Computed values

- V4Ag11O16 [P1]: r2SCAN+U unit-cell volume (31 atoms) 455.4 Å³
- KAs2Te [Pnma]: r2SCAN+rVV10 unit-cell volume (Z = 8) 1049 Å³
- SnYLi [P63/mmc]: r2SCAN meta-GGA unit-cell volume (12 atoms) 279.4 Å³
- Ga5N2As3 [R3m]: r2SCAN+D3(BJ) unit-cell volume (hexagonal axes) 530.6 Å³, number of atoms in the cell 30
- AlCuTeSe [I212121]: r2SCAN meta-GGA unit-cell volume 391.0 Å³, number of atoms in the cell 16
- NiVSc2O6 [P21/c]: DFT (PBEsol) (remark: doubtful) unit-cell volume 196.0 Å³, number of atoms in the cell 20
- Co2V2B6H [Amm2]: r2SCAN meta-GGA unit-cell volume (Z = 2) 158.4 Å³
- Al2MoNb3C2 [P3m1]: PET-OMat-S (machine-learned potential) unit-cell volume 115.8 Å³, number of formula units Z 1
- CoRu4Mo [R3]: HSE06 hybrid DFT unit-cell volume (hexagonal axes) 235.2 Å³, number of atoms in the cell 18, volume per atom 13.07 Å³
- Zr4CN3 [Pm-3m]: r2SCAN meta-GGA unit-cell volume 98.41 Å³, number of atoms in the cell 8
- lead selenide (PbSe) [I4/m]: r2SCAN+rVV10 unit-cell volume 535.2 Å³, number of atoms in the cell 16
- Ag2MoO4 [Fd-3m]: HSE06 hybrid DFT unit-cell volume (Z = 8) 826.5 Å³, volume per atom 14.76 Å³
- TiCu3NaSe4 [P-43m]: HSE06 hybrid DFT unit-cell volume 206.3 Å³, number of atoms in the cell 9
- SrCa2N2 [P-3m1]: SevenNet-0 (machine-learned potential) unit-cell volume (5 atoms) 94.79 Å³
- Co4RuFeSc2C2 [I4/mmm]: r2SCAN meta-GGA unit-cell volume 232.0 Å³, number of formula units Z 2, volume per atom 11.60 Å³
- La2PtCuZn4 [Amm2]: r2SCAN+SOC unit-cell volume 311.8 Å³, number of atoms in the cell 16